Si: silicon with 1 O and 1 H added, and 1 Si removed, in charge state −1, structure 4f18a9; PBEsol; energy relative to the starting structure -0.98 eV